Q: What does PBEsol+DMFT give for MgTa2Ti (space group P4/mmm, No. 123)?
A: The electronic heat capacity coefficient γ is 10.384 mJ/(mol K²).